Calculated properties

| formula | space group | system | functional | result |
|---|---|---|---|---|
| Ba2Mg2B2TeO10 | Cmce, orthorhombic | - | DFT-r2SCAN | field gradient Vzz (Ba) -15.0 ×10²¹ V/m²; field gradient's asymmetry (Ba) 0.71; quadrupole coupling size (Ba) 85.5 MHz; highest NQR line (Ba) 46.2 MHz; field gradient Vzz (Mg) 0.83 ×10²¹ V/m²; field gradient's asymmetry (Mg) 0.68 |
| VRh2Pt4 | C2/m, monoclinic | - | DFT-r2SCAN | spin polarisation at Fermi level 0.0 % |
| Ca2YPt4Ga3 | P-4m2 | - | DFT-r2SCAN | mean Bader charge (Ca) 1.45 e; mean Bader charge (Y) 1.64 e; mean Bader charge (Pt) -1.34 e; mean Bader charge (Ga) 0.27 e |
| Li2CaGeSe4 | I-42m, tetragonal | - | DFT-r2SCAN | mean Bader charge (Li) 0.89 e; mean Bader charge (Ca) 1.56 e; mean Bader charge (Ge) 1.06 e; mean Bader charge (Se) -1.10 e |
| LaPd3Ga4 | P4/mmm, tetragonal | - | DFT-r2SCAN | electrons per atom (filled shells, Ga 4s) 1.1; band centre from the Fermi level (filled shells, Ga 4s) -6.54 eV; electrons per atom (filled shells, Ga 4p) 2.0; band centre from the Fermi level (filled shells, Ga 4p) -3.28 eV |
| Bi2ZnO6 | P-31m, trigonal | T = 300 K | DFT-r2SCAN | lattice thermal conductivity (a) 3.5 W/(m K); lattice thermal conductivity (b) 3.5 W/(m K); lattice thermal conductivity (c) 3.8 W/(m K) |
| Hf2ZrS5Se | P3m1, trigonal | - | r²SCAN+D3(BJ) | onset of strong absorption (10 per μm) 2.045 eV; reflectance at 589 nm 37.15 %; refractive index at 589 nm 4.020; extinction coefficient at 589 nm 0.619; refractive index at 193 nm 2.388; extinction coefficient at 193 nm 1.835 |
| NiAg3 | P4/nmm | - | optPBE-vdW | net moment 0.1 μB/atom |
| Ca4P6N12S | I-43m | - | DFT-r2SCAN | highest phonon frequency 1255 cm-1; mean phonon frequency 534 cm-1; Debye temperature of the mean phonon frequency 1024 K; widest phonon gap 164 cm-1; zero point energy 99.2 meV/atom; isochoric specific heat at 298 K 0.647 J/(g K) |
| Yb2RuH6 | Fm-3m, cubic | - | DFT-r2SCAN | electrons per atom (filled shells, H 1s) 1.1; band centre from the Fermi level (filled shells, H 1s) -5.96 eV |
| SrCaSn | Pnma, orthorhombic | Sn_{i} defect | r²SCAN with HSE06 band edges | transition level above valence band (+2/+1) 0.02 eV; transition level below conduction band (+2/+1) 0.65 eV; transition level above valence band (+1/0) 0.40 eV; transition level below conduction band (+1/0) 0.27 eV; transition level above valence band (0/-1) 0.58 eV; transition level below conduction band (0/-1) 0.09 eV |
| SrCa2Zn | P4mm, tetragonal | - | DFT-r2SCAN | states at the Fermi level per eV per atom of its element (Sr 4d) 0.99; states at the Fermi level per eV per atom of its element (Ca 3d) 0.76; states at the Fermi level per eV per atom of its element (Zn 3d) 0.006 |